We ran r2SCAN+U on Co$_2$O$_9$RuSr$_3$ [P1, no. 1] and found that its volume scaling exponent of the magnetic moment is 0.33 and its bulk modulus is 148 GPa. We ran r2SCAN+rVV10 on Ba2MnInSe5 [Cmc21] and found that its volume scaling exponent of the magnetic moment is 0.15 and its bulk modulus is 40.0 GPa. We ran r2SCAN meta-GGA on ScV2Al4 [I4/mmm] and found that its volume scaling exponent of the magnetic moment is 1.99 and its bulk modulus is 109 GPa. We ran r2SCAN meta-GGA on Y₃MnIn₃Ge₂ [P6̄2m, #189] and found that its volume scaling exponent of the magnetic moment is 0.67 and its bulk modulus is 75.6 GPa. When As$_4$CoFe [P2/m, no. 10] is calculated with r2SCAN meta-GGA, the volume scaling exponent of the magnetic moment is 2.75 and the bulk modulus is 131 GPa. We ran r2SCAN+rVV10 on rock salt EuS [Fm$\bar{3}$m, no. 225] and found that its volume scaling exponent of the magnetic moment is 0.05 and its bulk modulus is 56.9 GPa. In the lab, it shows a bulk modulus of 60 GPa. We ran r2SCAN meta-GGA on CoPd$_5$ [R32, no. 155] and found that its volume scaling exponent of the magnetic moment is -0.11 and its bulk modulus is 176 GPa. When Fe5Pd7 [C2/m] is calculated with r2SCAN meta-GGA, the volume scaling exponent of the magnetic moment is 0.34 and the bulk modulus is 174 GPa. We ran r2SCAN meta-GGA on NiPt$_3$ [P6$_3$/mmc, no. 194] and found that its volume scaling exponent of the magnetic moment is 1.42 and its bulk modulus is 233 GPa. When C$_3$Cr$_2$Dy$_2$ [C2/m, no. 12] is calculated with r2SCAN meta-GGA (remark: 4f moments left out), the volume scaling exponent of the magnetic moment is 4.77 and the bulk modulus is 157 GPa. We ran r2SCAN meta-GGA on Cu$_2$MgO$_8$P$_2$ [P1, no. 1] and found that its volume scaling exponent of the magnetic moment is 0.08 and its bulk modulus is 83.1 GPa. We ran r2SCAN+U on CaMn$_3$O$_{12}$V$_4$ [C2/m, no. 12] and found that its volume scaling exponent of the magnetic moment is 0.20 and its bulk modulus is 210 GPa.